{"compound": "tetragonal SrCa2Mg", "space_group": "P4mm", "method": "DFT-r2SCAN", "Im ε_inter at ħω = 0.5 eV": 44, "Im ε_inter at ħω = 0.75 eV": 41, "Im ε_inter at ħω = 1 eV": 18, "Im ε_inter at ħω = 1.25 eV": 10, "Im ε_inter at ħω = 1.5 eV": 6.1, "Im ε_inter at ħω = 2 eV": 4.3}
{"compound": "LaNiIr", "space_group": "P-6m2", "method": "DFT-r2SCAN", "Im ε_inter at ħω = 0.5 eV": 7.9, "Im ε_inter at ħω = 0.75 eV": 34, "Im ε_inter at ħω = 1 eV": 37, "Im ε_inter at ħω = 1.25 eV": 34, "Im ε_inter at ħω = 1.5 eV": 38, "Im ε_inter at ħω = 2 eV": 28}
{"compound": "tetragonal Mg2CoAuN", "space_group": "P4/mmm", "method": "DFT-r2SCAN", "Im ε_inter at ħω = 3 eV": 11, "Im ε_inter at ħω = 5 eV": 4.5}
{"compound": "monoclinic ZrRh3Si2", "space_group": "C2/m", "method": "DFT-r2SCAN", "Im ε_inter at ħω = 0.5 eV": 59, "Im ε_inter at ħω = 0.75 eV": 40, "Im ε_inter at ħω = 1 eV": 30, "Im ε_inter at ħω = 1.25 eV": 27, "Im ε_inter at ħω = 1.5 eV": 27, "Im ε_inter at ħω = 2 eV": 23}
{"compound": "orthorhombic Ag4In3Sn", "space_group": "Pmm2", "method": "DFT-r2SCAN", "Im ε_inter at ħω = 0.5 eV": 136, "Im ε_inter at ħω = 0.75 eV": 80, "Im ε_inter at ħω = 1 eV": 57, "Im ε_inter at ħω = 1.25 eV": 37, "Im ε_inter at ħω = 1.5 eV": 31, "Im ε_inter at ħω = 2 eV": 22}